Calculated properties

| compound | space group | theory | conventional cell volume [Å³] | number of formula units Z |
|---|---|---|---|---|
| Hg2STe | P3m1 | Stillinger-Weber (force field) | 232.1 | 2 |
| brannerite-type ThTi2O6 | - | r²SCAN+rVV10 | 230.0 | 2 |